Computed values

## RhSiSe in Pbca
Meep, on r²SCAN+rVV10 with the gap of HSE06 results
wire-grid ER (365 nm): 38.3 dB
WGP transmittance T at λ = 365 nm: 58 %